Formula	Symmetry	Method	Magnetic moment per atom [Bohr magnetons per atom]
MgAlO(BO3)	C2/m	DFT-r2SCAN	0.00